{"compound": "Sr₂FeHfO₆", "space_group": "P4/mmm", "method": "r²SCAN+U", "highest Hf NQR frequency [MHz]": 499}
{"compound": "LaNiP₂", "space_group": "I4̄m2", "method": "r2SCAN meta-GGA", "wavelength of the dip in reflectivity [nm]": 560, "dip reflectivity R_dip [%]": 36}
{"compound": "PtP₂S₆", "space_group": "C2", "system": "negative charge carriers (e⁻)", "method": "r²SCAN with spin–orbit coupling", "remark": "The undoped crystal's own electrons and holes change the coefficient by 10 μV/K or more up to 10¹⁸ per cm³ at 900 K, and the second set's often at heavier doping and lower temperature too. Those values hang on the gap, and on giving electrons and holes the same relaxation time. r2SCAN usually makes a gap too narrow. HSE06 gives these bands a gap of 1.85 eV", "thermoelectric power (TEP) at 300 K with doping of 1e+18 per cubic centimetre [uV/K]": -584, "thermoelectric power (TEP) at 300 K with doping of 1e+19 per cubic centimetre [uV/K]": -391, "thermoelectric power (TEP) at 300 K with doping of 1e+20 per cubic centimetre [uV/K]": -230, "thermoelectric power (TEP) at 300 K with doping of 1e+21 per cubic centimetre [uV/K]": -103}
{"compound": "Y2ScZrAs4", "space_group": "P2/m", "method": "r2SCAN meta-GGA", "theoretical band gap E_g [eV]": 0.0}
{"compound": "BaMnP2O7", "space_group": "P21/c", "system": "at 600 K", "method": "r²SCAN+U", "κ_L,a [W/m-K]": 0.99, "LTC along the b-axis [W/m-K]": 1.1, "LTC along the c-axis [W/m-K]": 0.77}
{"compound": "Li2BaNb2O7", "space_group": "C2/m", "method": "r²SCAN shifted to the HSE06 gap", "threshold energy for direct absorption of 1 per micrometer [eV]": 4.38, "theoretical absorption threshold measured from the band-gap energy [eV]": 1.11, "threshold energy for direct absorption of 10 per micrometer [eV]": 4.52, "α_direct at λ = 589 nm [per μm]": 0.00, "ideal solar cell efficiency η (thickness L = 0.5 μm, direct absorption) [%]": 0.1}
{"compound": "NdNiPt2Si", "space_group": "P4mm", "method": "r2SCAN meta-GGA", "r2SCAN product λ⟨ω²⟩ of EPC constant and mean square phonon frequency [meV²]": 142, "electron-phonon-coupling-weighted log-average phonon energy [meV]": 14.9}
{"compound": "MnFeCo₂", "space_group": "Fm3̄m", "system": "(331) face", "method": "r2SCAN meta-GGA", "work function Φ [eV]": 4.3}